Sr2BN2F (space group Pnma), electrons by HSE06 + SOC -> highest power factor over relaxation time (300 K) 3.5 ×10¹⁰ W/(m K² s), highest power factor over relaxation time (600 K) 12 ×10¹⁰ W/(m K² s)
pyrite-type plumbic oxide (space group Pa-3), holes by r²SCAN + SOC (remark: The undoped crystal's own electrons and holes change the coefficient by 10 μV/K or more up to 10²¹ per cm³ at 300 K, up to 10²¹ at 600 K and up to 10²¹ at 900 K, and the second set's often at heavier doping and lower temperature too. Those values, of which some even have their sign reversed, hang on the overlap, and on giving electrons and holes the same relaxation time. r2SCAN can close a real gap. HSE06 gives these bands no gap) -> highest power factor over relaxation time (300 K) 41 ×10¹⁰ W/(m K² s), highest power factor over relaxation time (600 K) 33 ×10¹⁰ W/(m K² s), highest power factor over relaxation time (900 K) 13 ×10¹⁰ W/(m K² s)
strontium nitride fluoride (space group Fd-3m), holes by HSE06 + SOC (remark: The holes are so heavy that they may hop rather than move in bands, which the calculation assumes) -> highest power factor over relaxation time (300 K) 9.7 ×10¹⁰ W/(m K² s), highest power factor over relaxation time (600 K) 13 ×10¹⁰ W/(m K² s), highest power factor over relaxation time (900 K) 15 ×10¹⁰ W/(m K² s)
HfTi<sub>2</sub>Ni<sub>2</sub>Pd<sub>2</sub>As<sub>4</sub> (space group Pm), holes by r²SCAN + SOC (remark: The undoped crystal's own electrons and holes change the coefficient by 10 μV/K or more up to 10²⁰ per cm³ at 300 K, up to 10²¹ at 600 K and up to 10²¹ at 900 K, and the second set's often at heavier doping and lower temperature too. Those values, of which some even have their sign reversed, hang on the overlap, and on giving electrons and holes the same relaxation time. r2SCAN can close a real gap. HSE06 gives these bands no gap) -> highest power factor over relaxation time (300 K) 6.9 ×10¹⁰ W/(m K² s), highest power factor over relaxation time (600 K) 6.0 ×10¹⁰ W/(m K² s), highest power factor over relaxation time (900 K) 3.2 ×10¹⁰ W/(m K² s)